First-principles data

Calculations on PtTeS on MoSeS with r2SCAN+rVV10 with HSE06 band edges yield an E<sub>c</sub>(PtTeS) - E<sub>c</sub>(MoSeS) of -0.838 eV.